Calculated properties

r2SCAN+rVV10 predicts that the fcc Cu(111)/monoclinic NdPO4(010) interface, fit 2 (remark: this method failed a lab check: work of separation) has a work of separation of 0.600 J/m².

r2SCAN+rVV10 gives the B2 TmTl(100)/hexagonal PtSn(10-10) interface, fit 3 a work of separation of 2.98 J/m², a shortest distance across of 2.74 Å and a contact potential of -1.22 eV.

r2SCAN+rVV10 gives Fd-3m C(100) on Pa-3 MgTe2(100) a work of separation of 0.971 J/m², a shortest distance across of 2.23 Å and an interface dipole of 0.254 eV.

r2SCAN+rVV10 predicts that the hexagonal TaSi2(10-10)/tetragonal AgInS2(110) interface (remark: this method failed a lab check: work of separation) has a work of separation of 1.73 J/m².

r2SCAN+rVV10 gives Fm-3m HfN(100) on P-3m1 Ag2F(10-10) a work of separation of 2.68 J/m², a shortest distance across of 1.98 Å and a contact potential of -2.79 eV.

r2SCAN+rVV10 gives the orthorhombic NbB(111)/rhombohedral Bi2Se3(0001) interface (remark: this method failed a lab check: work of separation) a work of separation of 1.50 J/m².

r2SCAN+rVV10 gives the TiAl3-type NbGa3(001)/CsCl-type TbMg(100) interface a work of separation of 3.13 J/m², a shortest distance across of 2.92 Å and a contact potential of 1.75 eV.

r2SCAN+rVV10 gives the body-centered cubic Nb(110)/orthorhombic GeS(100) interface (remark: this method failed a lab check: work of separation) a work of separation of 3.15 J/m².

r2SCAN+rVV10 predicts that the hexagonal close-packed Os(10-10)/hexagonal YSi2(10-10) interface, fit 2 has a work of separation of 4.68 J/m², a shortest distance across of 2.28 Å and a contact potential of 0.540 eV.

r2SCAN+rVV10 predicts that the tetragonal Pt2Si(112)/tetragonal InGaSb2(100) [zincblende (110)] interface (remark: this method failed a lab check: work of separation) has a work of separation of 1.61 J/m².

r2SCAN+rVV10 predicts that the cubic LaS(100)/FeB-type TiB(001) interface has a work of separation of 2.00 J/m², a shortest distance across of 2.42 Å and a contact potential of -1.80 eV.

r2SCAN+rVV10 gives P63mc CdSe(11-20) on Fm-3m Mg2Sn(110), fit 3 a work of separation of 0.720 J/m², a shortest distance across of 2.54 Å and an interface dipole of 0.420 eV.

r2SCAN+rVV10 predicts that the tetragonal LaOBr(001)/rhombohedral KNdTe2(10-14) interface has a work of separation of 0.247 J/m², a shortest distance across of 3.38 Å and an interface dipole of -0.0476 eV.

r2SCAN+rVV10 predicts that a CuZn(110)/Si2N2O(110) (sinoite type) stack (remark: this method failed its lab check) has a work of separation of 1.68 J/m², a work of adhesion (at most twice the metal's surface energy) of 1.68 J/m² and a contact angle of 88 degrees.

r2SCAN+rVV10 predicts that the cubic Mg3NF3(100)/rhombohedral Sb2Te2Se(0001) interface has a work of separation of 0.34 J/m², a shortest distance across of 3.34 Å and an interface dipole of -0.34 eV.